Simulation summary

DFT-r2SCAN predicts that Mg2CdZnS4 (I-42m) has a largest longitudinal piezoelectric stress constant of 0.31 C m⁻², a longitudinal d_max of 4.7 pC/N, a highest shear-mode piezoelectric charge coefficient of 8.4 pC/N, an absolute value of the hydrostatic piezoelectric charge coefficient of 0.0 pC/N, a largest longitudinal piezoelectric voltage constant of 68.4 mV m/N and a maximum k_t² of 1.3 %.
DFT-r2SCAN predicts that Zr2TiNi3PdAs4 (Pm) has a nearest-neighbour Ni–As distance of 2.35 Å, a nearest-neighbour Pd–As distance of 2.44 Å, a nearest-neighbour Zr–As distance of 2.61 Å and a nearest-neighbour Ti–As distance of 2.64 Å.
r2SCAN+rVV10 gives a vertical PbI2/BiTeCl heterostructure of monolayers an Eb of 8.27 meV/Å² and an interlayer separation of 3.491 Å.
r2SCAN with HSE06 band edges gives Mg vacancy in rock-salt MgS (Fm-3m) (in the growth that favours it most) an E_form (EF at midgap) of 0.30 eV.
DFT-r2SCAN gives Hg2W2O7 (P2/c) a formation energy of -1.79 eV/atom.
DFT-r2SCAN predicts that Ag2SbAsSe4 (Imma) has a ρλ figure of merit along the worst transport axis of 201 ×10⁻¹⁶ Ω m².
DFT-r2SCAN predicts that CdZn2S3 (Cc) has a calculated Eg^dir of 2.18 eV.
DFT-HSE06 gives Hf2CSb (P63/mmc) a V/N of 17.3 Å^3/atom.